Simulation summary

According to r2SCAN+U, U3O7F (Amm2) has a m_e*[001] of 2.6 m_0 and a conduction-band effective mass along b of 23 m_0. At the r2SCAN+rVV10 level, C10H22O2Sn (P-1) shows a m_e* at 17° from [10−1] of 1.8 m_0, a m_e* at 16° from [101] of 3.2 m_0 and an effective mass of electrons (2° from the normal to the a–c plane) of 34 m_0. According to r2SCAN+rVV10, Rb2IrBr4F2 (I4/mmm) has a m_e* in the ab plane of 8.2 m_0 and a m_e*[001] of 7.5 m_0. At the r2SCAN+rVV10 level, RbK2BiCl6 (R3) shows a m_e* in the ab plane of 3.3 m_0 and a m_e*[001] of 3.7 m_0. At the r2SCAN level, CdPtF6 (R-3) shows a m_e* in the ab plane of 3.3 m_0 and a m_e*[001] of 1.7 m_0. At the r2SCAN level, CuPO4 (Pnma) shows a conduction-band effective mass along b of 0.22 m_0, an electron mass parallel to the a-axis of 1.2 m_0 and a m_e*[001] of 7.4 m_0. According to r2SCAN+rVV10, CsDyS2 (R-3m) has a m_e* in the ab plane of 0.43 m_0 and a m_e*[001] of 0.56 m_0. At the r2SCAN level, NaAgHfF6 (P-31c) shows a m_e* in the ab plane of 0.67 m_0 and a m_e*[001] of 0.65 m_0. At the r2SCAN+U level, Cu2Fe5(PO4)6 (P-1) shows a conduction-band effective mass along b of 39 m_0. According to r2SCAN, CaLuAgS3 (C2/m) has a conduction-band effective mass along b of 0.34 m_0, a m_e*[001] of 0.34 m_0 and a m_e* (⊥ bc) of 1.0 m_0. According to r2SCAN+rVV10, HfSnTe4 (Cmc21) has an electron mass parallel to the a-axis of 0.31 m_0, a m_e*[001] of 0.55 m_0 and a conduction-band effective mass along b of 0.61 m_0. At the r2SCAN+rVV10 level, Rb2Ac2ZrS6 (C2/m) shows a conduction-band effective mass along b of 0.62 m_0, a m_e* at 12° from [101] of 0.83 m_0 and a m_e* at 7° from [10−1] of 1.9 m_0. According to r2SCAN+rVV10, Cs4Sn3Br10 (I4/mmm) has a m_e* in the ab plane of 0.17 m_0 and a m_e*[001] of 12 m_0. According to r2SCAN, Sr4PbO5 (I4) has a m_e* in the ab plane of 0.84 m_0 and a m_e*[001] of 0.75 m_0. At the r2SCAN+rVV10 level, NaSr3Cl7 (Cmcm) shows an electron mass parallel to the a-axis of 0.44 m_0, a conduction-band effective mass along b of 0.44 m_0 and a m_e*[001] of 0.50 m_0. According to r2SCAN+U, Li4MnNb2WO12 (P1) has an electron m* at 9° relative to the c axis of 0.63 m_0, a m_e* at 16° from [1−10] of 1.6 m_0 and a m_e* at 18° from [110] of 1.9 m_0. At the r2SCAN level, MgWO4 (magnesium wolframate) (C2/c) shows a conduction-band effective mass along b of 2.2 m_0, a m_e*[001] of 5.7 m_0 and a m_e* (⊥ bc) of 46 m_0. According to r2SCAN+U, NiVO4 (Imma) has a conduction-band effective mass along b of 1.0 m_0, an electron mass parallel to the a-axis of 9.5 m_0 and a m_e*[001] of 29 m_0. At the r2SCAN level, monticellite (calcium magnesium orthosilicate) (Pnma) shows an electron mass parallel to the a-axis of 0.47 m_0, a conduction-band effective mass along b of 0.47 m_0 and a m_e*[001] of 0.48 m_0. At the r2SCAN level, BaCaB2O5 (P21/c) shows an electron effective mass in a direction tilted 3 degrees from the a axis of 0.45 m_0, a conduction-band effective mass along b of 0.53 m_0 and a conduction-band effective mass at 3° from the normal to the (001) plane of 0.59 m_0. At the r2SCAN+rVV10 level, BaCa2BiAs (P4mm) shows a m_e* in the ab plane of 0.24 m_0 and a m_e*[001] of 0.32 m_0. According to r2SCAN, GeSe (germanium(II) selenide) (Pmmn) has a conduction-band effective mass along b of 0.096 m_0, an electron mass parallel to the a-axis of 0.33 m_0 and a m_e*[001] of 0.44 m_0. At the r2SCAN+rVV10 level, Ba3GeI2 (Fddd) shows a conduction-band effective mass along b of 0.40 m_0, an electron mass parallel to the a-axis of 0.43 m_0 and a m_e*[001] of 0.48 m_0. At the r2SCAN level, Li5OsO5 (C2/m) shows a conduction-band effective mass along b of 0.65 m_0 and an electron mass parallel to the a-axis of 13 m_0. At the r2SCAN+U+rVV10 level, TiIBr2 (Amm2) shows an electron mass parallel to the a-axis of 3.3 m_0, a m_e*[001] of 12 m_0 and a conduction-band effective mass along b of 28 m_0. At the r2SCAN+rVV10 level, Li2PaBr6 (P-31c) shows a m_e* in the ab plane of 15 m_0. At the r2SCAN level, natrotantite (Na2Ta4O11) shows a m_e* in the ab plane of 2.2 m_0 and a m_e*[001] of 1.5 m_0. At the r2SCAN+rVV10 level, Rb3TlCl6 (P21/c) shows a m_e*[001] of 0.84 m_0, a conduction-band effective mass along b of 0.99 m_0 and a m_e* (⊥ bc) of 1.7 m_0. At the r2SCAN+rVV10 level, C6S4I4 (P-1) shows a conduction-band effective mass 5° off the bc-plane normal of 2.7 m_0, a m_e* at 13° from [01−1] of 3.8 m_0 and a m_e* at 24° from [011] of 11 m_0. At the r2SCAN+U+rVV10 level, MnF5 (Pnma) shows a conduction-band effective mass along b of 3.0 m_0 and an electron mass parallel to the a-axis of 3.4 m_0. According to r2SCAN, RbHgAlF6 (P312) has a m_e* in the ab plane of 0.77 m_0 and a m_e*[001] of 1.3 m_0. According to r2SCAN, AgMgPO4 (I-4) has a m_e* in the ab plane of 0.51 m_0 and a m_e*[001] of 0.52 m_0.